DFT results

## R-3c IrF3(10-11) on Fm-3m SrSe(100)
r2SCAN+rVV10 results
work of separation: 1.64 J/m²
shortest distance across: 2.31 Å
interface dipole: 2.60 eV

## film of rhombohedral InSe(0001) on rhombohedral perovskite PrAlO3(0001)
r2SCAN+rVV10 results
work of separation: 0.328 J/m²
shortest distance across: 3.09 Å
interface dipole: -0.0798 eV

## P63/mmc BaAgSb(10-10) on F-43m GaN(110)
r2SCAN+rVV10 results
work of separation: 0.858 J/m²
shortest distance across: 2.29 Å
interface dipole: -0.564 eV

## Pd(001) on MgO(001) (rock salt structure)
r2SCAN+rVV10 results
remark: this method failed a lab check: a work of adhesion's change between two substrates
work of separation: 1.07 J/m²
work of adhesion (at most twice the metal's surface energy): 1.07 J/m²
contact angle: 119 degrees
observed: Pd on MgO: work of adhesion 1.34 J/m² ((100) face, solid metal particles, ultrahigh vacuum, GISAXS particle shape)

## film of hexagonal WC(10-10) on NaCl-type HgPo(100)
r2SCAN+rVV10 results
work of separation: 1.36 J/m²
shortest distance across: 2.29 Å
contact potential: 0.84 eV

## film of body-centered cubic Ta(110) on tetragonal CoPt(100)
r2SCAN+rVV10 results
work of separation: 5.70 J/m²
shortest distance across: 2.61 Å
contact potential: 0.27 eV

## film of body-centered cubic Mo(100) on orthorhombic AlInN2(010) [wurtzite (10-10)]
r2SCAN+rVV10 results
remark: this method failed a lab check: work of separation
work of separation: 3.15 J/m²

## film of hexagonal GaS(0001) on rhombohedral NaInSe2(01-12)
r2SCAN+rVV10 results
work of separation: 0.143 J/m²
shortest distance across: 3.42 Å
interface dipole: -0.0287 eV

## film of cubic HoTe(100) on hexagonal Ru(0001)
r2SCAN+rVV10 results
work of separation: 2.58 J/m²
shortest distance across: 2.62 Å
contact potential: -1.91 eV

## Pnma PdSi(011) on I4/mmm Bi2O2Se(112)
r2SCAN+rVV10 results
remark: this method failed a lab check: work of separation
work of separation: 1.81 J/m²

## film of cubic NdSe(100) on hexagonal V2AlC(0001)
r2SCAN+rVV10 results
work of separation: 2.24 J/m²
shortest distance across: 2.60 Å
contact potential: -2.38 eV

## Fm-3m YSb(100) on Pnma NiSi(111)
r2SCAN+rVV10 results
work of separation: 1.95 J/m²
shortest distance across: 2.49 Å
contact potential: -0.442 eV

## film of tetragonal ZrS(001) on orthorhombic TiSi(210)
r2SCAN+rVV10 results
work of separation: 1.15 J/m²
shortest distance across: 2.48 Å
contact potential: -1.18 eV

## P4/nmm WO3(001) on Pnma SrCO3(101)
r2SCAN+rVV10 results
work of separation: 0.423 J/m²
shortest distance across: 2.32 Å
interface dipole: 0.904 eV

## film of orthorhombic ZrSi(111) on cubic TiC(100), coincidence cell 2
r2SCAN+rVV10 results
work of separation: 2.09 J/m²
shortest distance across: 1.91 Å
contact potential: -0.447 eV

## film of cubic ScAs(100) on fcc Cu(110), coincidence cell 4
r2SCAN+rVV10 results
work of separation: 1.86 J/m²
shortest distance across: 2.31 Å
contact potential: -0.205 eV